First-principles data

crystal & symmetry & method & remark & result \\
\hline
cubic CdNi4Ce & F-43m & PET-OMat-S (machine-learned potential) & - & volume of the conventional unit cell (Z = 4) 353.1 Å³ \\
monoclinic Cr2K3P3S12 & P21/c & r2SCANh & - & unit cell volume (80 atoms) 2182 Å³ \\
cubic Sn2Na2O3 & I213 & r2SCAN+rVV10 & - & volume of the conventional unit cell (Z = 4) 450.0 Å³; volume per atom 16.07 Å³ \\
triclinic PbAgAsO4 & P-1 & r2SCAN & - & unit cell volume (Z = 2) 215.5 Å³; volume per atom 15.39 Å³ \\
orthorhombic Bi4Pd8Se & Pmm2 & r2SCAN & - & cell volume V (Z = 1) 252.2 Å³ \\
hexagonal BaS & P63/mmc & r2SCAN & - & volume of the conventional unit cell (4 atoms) 130.4 Å³ \\
In5BN5Sb & Cm & PBEsol & doubtful: the cells may differ in a second way, such as a distortion that only some of them made, so their differences needn't come from the stated change & volume of the unit cell (24 atoms) 378.9 Å³ \\
orthorhombic Al8Ni2Rh4IrAg & Imm2 & PET-OMat-S (machine-learned potential) & - & unit-cell volume (32 atoms) 434.9 Å³; volume per atom 13.59 Å³ \\
triclinic C22H12S2 & P1 & r2SCAN+rVV10 & - & cell volume V 730.8 Å³; number of formula units Z 2; volume per atom 10.15 Å³ \\
orthorhombic VSr2O4F & Pna21 & r2SCAN & - & cell volume (32 atoms) 498.6 Å³ \\
rhombohedral Mo3VTa2 & R-3m & PET-OMAD-S (machine-learned potential) & - & unit cell volume (hexagonal axes, 18 atoms) 289.5 Å³ \\
monoclinic AlGa2InSb4 & C2/m & vdW-DF-C09 & - & unit cell volume 402.8 Å³; number of formula units Z 2 \\
rhombohedral Ni2CoP2 & R-3m & r2SCAN+rVV10 & - & unit cell volume (hexagonal axes, 30 atoms) 361.5 Å³ \\
Ba2Cu15Zn2 & R-3m & r2SCAN & - & volume of the unit cell (hexagonal axes, 57 atoms) 852.7 Å³; volume per atom 14.96 Å³ \\
orthorhombic NiCu3Co4 & Immm & PBEsol & - & unit cell volume 172.1 Å³; number of atoms in the cell 16 \\
tetragonal InAgSi2As4 & I-4 & r2SCAN+rVV10 & - & volume of the conventional unit cell (Z = 2) 372.6 Å³ \\
tetragonal NiCo2Ti & P4/mmm & r2SCAN & - & unit-cell volume 46.24 Å³; number of formula units Z 1 \\
cubic GaNaK2H6 & Fm-3m & HSE12s & - & unit cell volume 528.6 Å³; number of atoms in the cell 40 \\
GeSi3O8 & C2 & SevenNet-l3i5 (machine-learned potential) & - & volume of the conventional unit cell (24 atoms) 370.3 Å³ \\
tetragonal InCu2BSe4 & I-42m & r2SCAN & - & unit cell volume 326.1 Å³; number of atoms in the cell 16; volume per atom 20.38 Å³ \\
C5H5NS3 & P-1 & rVV10 & - & conventional cell volume (28 atoms) 354.8 Å³; volume per atom 12.67 Å³ \\
tetragonal Sn16Be15MnP32 & P-4 & r2SCAN & - & unit cell volume (64 atoms) 1289 Å³ \\
cubic TaK2Br6 & Fm-3m & PBEsol & - & cell volume V 1103 Å³; number of formula units Z 4 \\
TaTiSn2Se8 & C2/m & r2SCAN & - & cell volume V (24 atoms) 623.5 Å³ \\